First-principles data

* Ba2LiAuAs2 (space group P-6m2), +2% biaxial strain in the (10-10) plane, other dimensions held: DFT-PBEsol lowest zone-center optical phonon frequency (negative if imaginary) 59.51 1/cm
* ZrO2 (space group P42/nmc), on the r2SCAN structure: r2SCAN with independent particles and r2SCAN's gap, at long wavelengths refractive index (RI) 2.26, birefringence 0.117; vs observed: ZrO2 (baddeleyite, P21/c): size of the birefringence 0.07 (single crystal, at 589 nm); ZrO2 (tetragonal, P42/nmc): refractive index 2.05 (film, visible region, approximate)
* LaAsO$_3$ (space group P2$_1$/c, #14): DFT-r2SCAN (remark: without LO-TO splitting) highest Γ-point phonon frequency 758 1/cm
* MoFe2Pt (space group I-4m2): DFT-r2SCAN EFG asymmetry parameter η at the Mo site 0.00
* antiperovskite Ca$_3$NSb, under 1.5 GPa: HSE06@PBE calculated E$_{gap}$ 1.29 eV
* InGa7Sn2 (space group Cmmm): DFT-r2SCAN electronic density of states at the Fermi level N(E$_F$) 0.35 per eV per atom
* c-silicon, indium–nickel defect pair (In$_{\mathrm{Si}}$–Ni$_{\mathrm{i}}$): DFT-HSE06 (+1/0) donor level above the valence band 0.12 eV, (+1/0) donor level below the conduction band 1.02 eV, (0/-1) acceptor level above the valence band 0.65 eV, (0/-1) acceptor level below the conduction band 0.49 eV
* Ca$_2$MgCu$_6$ (space group P$\bar{3}$m1, #164): DFT-r2SCAN elastic shear modulus 10.6 GPa, E-modulus 30.2 GPa, lateral contraction ratio ν 0.42, mass density 5.22 g/cm3, bulk modulus 64.3 GPa, universal anisotropy factor A$_U$ 16